Calculations on P63/mmc RhTe(10-10) on Fm-3m VH2(110) with r2SCAN+rVV10 yield a work of separation of 1.64 J m⁻², a shortest distance across the interface of 2.57 angstrom and a contact potential Vc of 0.856 eV.
With r2SCAN+rVV10, we obtain for Fm-3m ThN(100) on Fm-3m MgS(100) (remark: this method failed a lab check: work of separation) a work of separation of 1.72 J m⁻².
Calculations on LaOF (001) grown on ZnSe2 (100) with r2SCAN+rVV10 yield a work of separation of 0.728 J m⁻², a shortest distance across the interface of 2.12 angstrom and an interface dipole of -0.838 eV.
Calculations on Fm-3m LiF(100) on R3m InSe(0001) with r2SCAN+rVV10 yield a work of separation of 0.20 J m⁻², a shortest distance across the interface of 3.10 angstrom and an interface dipole of 0.19 eV.
Calculations on BaSe (100) grown on CaSe (100) with r2SCAN+rVV10 yield a work of separation of 0.375 J m⁻², a shortest distance across the interface of 3.33 angstrom and an interface dipole of -0.398 eV.
Calculations on I41/amd ScVO4(100) on P42/mnm SnO2(110) with r2SCAN+rVV10 yield a work of separation of 1.60 J m⁻², a shortest distance across the interface of 2.00 angstrom and an interface dipole of -0.412 eV.
Calculations on Pt (110) grown on Co2AlSi2 (01-11), fit 3 with r2SCAN+rVV10 yield a work of separation of 4.31 J m⁻², a shortest distance across the interface of 2.28 angstrom and a contact potential Vc of 0.702 eV.
Calculations on Ti3O (10-10) grown on ZnPdF6 (01-12) with r2SCAN+rVV10 (remark: this method failed a lab check: work of separation) yield a work of separation of 8.77 J m⁻².